LiRu2Si (Fm-3m) by PBEsol with the coupling to phonons → electronic specific heat coefficient γ 14.32 mJ/(mol K²)
LuMoO4Br (P-1), +0.8% uniaxial strain parallel to [001] by HSE → theoretical band-gap energy 3.20 eV
BaRu2As2, (101) film, about 8 Å thick (on the ordered crystal's own axes), with Bi for the outermost As by r²SCAN → electronic DOS in a window of about ±0.2 eV centered on the Fermi energy 0.859 states/eV per atom
copper vanadium oxide (CuV2O6) (P-1) by r²SCANh → V/N 12.3 Å3/atom
Sn5GeSi4C2 (Cm), ε_biax = +2% in the (001) plane, all other strains zero by r²SCAN → average nearest-neighbor distance ⟨d_NN⟩ 2.196 Å, shortest Ge–neighbor distance in the first coordination shell 2.152 Å, longest Ge bond length in the first coordination shell 2.201 Å
B2 GdAu by r²SCAN (remark: metallic, and in good metals electrons carry most of the heat) → ratio of bulk modulus to shear modulus 2.83, speed of longitudinal sound waves 3.25 km s⁻¹, sound velocity v_T (shear mode) 1.59 km s⁻¹, mean acoustic wave velocity 1.79 km s⁻¹, Debye characteristic temperature 186 K, theoretical minimum κ_L 0.43 W m⁻¹ K⁻¹
Pb2MgSSe2 (Imm2) by WC → V/N 25.4 Å3/atom
calcium cobalt germanide (CaCo2Ge2) (I4/mmm) by r²SCAN+rVV10 → V/N 15.7 Å3/atom
intermetallic Sr4PdAg3 (Pmm2) by r²SCAN → stiffness matrix element C44 20.6 GPa, stiffness matrix element C55 16.0 GPa, stiffness matrix element C66 20.2 GPa
intermetallic NiPtAu (I4mm) by r²SCAN → N(E_F) 0.77 per eV per atom
SrAgSn (P-6m2) by r²SCAN → bulk elastic modulus 44 GPa
intermetallic MgFeGa (P4/nmm) by r²SCAN → formation enthalpy -0.06 eV atom⁻¹
barium selenide (BaSe3) (P-42_1m), temperature: 600, bands: hse06, carriers: electrons, doping: 19 by phonons at Γ and the response to a field (r²SCAN+rVV10) → static dielectric constant ε_s (AMSET input) 13.3, effective polar-mode energy E_po 16 meV
CaVSi4O11 (Pna21) by r²SCAN+U and HSE06 → largest squared electromechanical coupling factor for thickness-shear vibration 0.3 %, highest e_31,f under substrate clamping 0.05 C m⁻², largest energy harvesting figure of merit e_31,f²/ε 0.06 GPa
Cu2SbCl6 (C2) by r²SCAN+U+rVV10 → depth of the other spin channel's band edge below the valence band maximum 0.25 eV, opposite-spin conduction band edge above the CBM 2.58 eV
chalcopyrite CuGaTe2, +0.75% uniaxial strain parallel to [001] by HSE → lowest optical-branch frequency at the BZ center (negative for an imaginary mode) 57.90 1/cm